Simulation summary

* potassium yttrium mercury chloride KYHgCl6 in P-31c, trigonal: r2SCAN+rVV10 cell volume per atom 30.0 Å³ per atom
* copper(I) phosphate in P-43m, cubic: r2SCAN meta-GGA ω_p 1.04 eV, root mean square (RMS) electron velocity on the Fermi surface 1.96 ×10⁵ m/s, ρ_0λ product 124 ×10⁻¹⁶ Ω m²